With r2SCAN, we obtain for NbMoO2(PO4)2 in P4 a percentage area of the main crystallographic form in the equilibrium habit of 69 %, an elongation of the equilibrium crystal shape of 1 and a formation energy at a particle size of 5 nm of -2.374 eV atom⁻¹.